DFT results

Within PBEsol+DMFT, AlCo3W2 (Cmmm, #65) is found to have a γel of 13.356 mJ/(mol K²). Within DFT-r2SCAN, Co6TiAs4 (P-6m2, #187) is found to have an E_hull of 124 meV/atom, a cohesive energy per atom of 4.27 eV per atom, a DOS at EF of 0.41 per eV per atom, a bare electronic specific heat coefficient γ of 10.6 mJ/(mol K²) and a ρ_calc of 8.40 g/cc.